At the DFT (PBEsol) level, YRuP (P-62m) (remark: doubtful) shows a phonon-limited resistivity along the c axis at 300 K of 8.443 μΩ·cm.